Computed values

Measurements on TlInTe2 (I4/mcm) find a band gap of 0.86 eV (indirect). evGW0 predicts that tetragonal TlInTe2 (cell and ions relaxed in r2SCAN+rVV10) has a calculated band gap of 1.3 eV.